compound  symmetry  case  functional  remark  result  measured
Y12SnSi4S28  P1, no. 1  -  DFT-r2SCAN  -  second-order elastic constant C44 42.4 GPa; second-order elastic constant C55 35.6 GPa; second-order elastic constant C66 41.6 GPa; second-order elastic constant C14 2.9 GPa; second-order elastic constant C15 -0.2 GPa; second-order elastic constant C16 1.9 GPa  -
MoMn4C2  C2/c  (20-1) surface  DFT-r2SCAN  -  vacuum work function 4.0 eV  -
β-aluminium titanate  -  Si atom occupying an Al lattice site (Si_Al)  DFT-HSE06  further charges may be stable  ε(+/0) − Ev 3.96 eV; donor ionization energy (+/0) 0.79 eV  -
titanium trialuminide (001) surface  I4/mmm, no. 139  outermost layer 2 Al, subsurface TiAl, 2 Al and TiAl  DFT-r2SCAN  -  vacuum work function 4.2 eV  -
ZrMnZn17  R3m  -  r²SCAN+SOC  -  magnetocrystalline anisotropy constant -0.020 MJ/m³; MAE -0.035 meV per magnetic atom; spin-only magnetisation 0.17 T  -
PtP2O6F2 (10-13) surface  P-3, no. 147  outermost layer F, subsurface half a plane of O, P (out of PtP2), half a plane of O, F, O, half a plane of O, PtP (out of PtP2), half a plane of O, F, O, O and 2 O, from the bulk band edges  DFT-HSE06  -  surface ionization potential (IP) 8.9 eV  -
Mg2Mo3O8  P6_3mc, no. 186  -  Boltzmann equation in r²SCAN+U  -  κC/(κP + κC) at room temperature (r2SCAN+U phonon BTE) 2.00 %; ratio of maximum to minimum directional lattice thermal conductivity at room temperature from the Boltzmann transport equation with r2SCAN+U 1.87; smallest principal value of the lattice thermal conductivity tensor at room temperature from the Boltzmann transport equation with r²SCAN+U 12.07 W m⁻¹ K⁻¹; average phonon linewidth-to-frequency ratio at room temperature from the Boltzmann transport equation with r2SCAN+U 0.80 %; average lattice thermal conductivity at room temperature from the Boltzmann transport equation with r2SCAN+U 19.11 W m⁻¹ K⁻¹  -
KAgPaSe4  P2_1/m, no. 11  -  r²SCAN+rVV10  -  density of states at the Fermi level with spin-orbit coupling 0.14 per eV per atom  -
Li2GeO3  Cmc21  Mg on Li's site, in the growth that favours it most  r²SCAN with HSE06 band edges  -  formation energy with the Fermi level at midgap -0.33 eV  -
PbSiO3  P2/c  -  PET-MAD (a learned potential that was trained on r²SCAN), at its own relaxed structure and not DFT's  -  heat of formation -2.4 eV/atom  formation enthalpy = -273.83 kcal/mol (alamosite)
Ag(100) contact to SnS monolayer  -  -  r²SCAN+rVV10  -  Wad (unrelaxed) 0.846 J m-2; monolayer–substrate separation 2.621 Å; contact work function 4.254 eV; vacuum level change (sheet-covered minus bare surface) -0.363 eV  -
Ca4Al5  P6_3/mmc, no. 194  -  DFT-r2SCAN  -  G-modulus 27.3 GPa; elastic modulus (E) 67.6 GPa; Poisson coefficient 0.24; volumetric mass density 2.16 g/cm^3; bulk modulus 43.2 GPa; universal anisotropy factor AU 0.46  -
cubic zinc telluride  -  vacancy on the Zn sublattice (V_Zn)  r²SCAN+rVV10 with HSE06 band edges  further charges may be stable  number of unpaired spins in charge state -1 1; number of unpaired spins in charge state -2 0.00  -
Ba4ZnScRuMoO12  Pmmn, no. 59  -  r²SCAN+U+rVV10  -  maximum on-site magnetic moment 1.51 μ_B; μ0M 0.00 T; FM stabilisation energy against the most favourable competing order -31 meV per magnetic atom  -
KNa2Sn2Br7  Imm2  -  r²SCAN+rVV10 shifted to the HSE06 gap  -  calculated optical absorption onset relative to Eg 0.00 eV; lowest photon energy with direct absorption coefficient α_dir ≥ 10 μm⁻¹ 2.29 eV; absorption coefficient at 589 nm from direct transitions 7.0 per μm; ideal solar conversion efficiency of a 0.5 micron thick PV cell without phonon-assisted absorption 31.6 %  -
Cs2Hg3Hf2S8  P-1, no. 2  -  DFT-PBEsol  -  V/N 28 A^3/atom  -
double perovskite barium zinc tungstate  -  -  the RPA on the bulk modulus (on r²SCAN's orbitals)  -  B_RPA 146 GPa  -
La3AlO6  Cmc21  -  DFT-HSE06  -  calculated band-gap energy 5.8 eV  -
silver pyrosilicate  P2/c, no. 13  -  DFT-r2SCAN  -  heat of formation -1.3 eV/atom  -
ZnSe  -  Pt migration by the interstitial mechanism, zinc-blende, charge 0  DFT-r2SCAN  this method missed its lab check  migration barrier in all three dimensions 0.66 eV  -
K5PaF9  Cmc2_1, no. 36  -  DFT-r2SCAN  -  μ0M 0.045 T  -
C14H11CdClN4S  P-1, no. 2  -  r²SCAN+rVV10 shifted to the HSE06 gap  -  calculated optical absorption onset relative to Eg 0.05 eV; lowest photon energy with direct absorption coefficient α_dir ≥ 10 μm⁻¹ 3.04 eV; absorption coefficient at 589 nm from direct transitions 0.00 per μm; ideal solar conversion efficiency of a 0.5 micron thick PV cell without phonon-assisted absorption 4.3 %  -
Sr2Pd3Ga2  C2/m, no. 12  -  DFT-r2SCAN  -  imaginary part of the interband dielectric function at 0.5 eV 43; imaginary part of the interband dielectric function at 0.75 eV 36; imaginary part of the interband dielectric function at 1 eV 31; imaginary part of the interband dielectric function at 1.25 eV 20; imaginary part of the interband dielectric function at 1.5 eV 15; imaginary part of the interband dielectric function at 2 eV 9.1  -
bismuth metasilicate  Cmc2_1, no. 36  H in an interstitial position (H_i)  r²SCAN with HSE06 band edges  -  ε(+/−) − Ev 3.30 eV; Ec − ε(+/−) 0.72 eV  -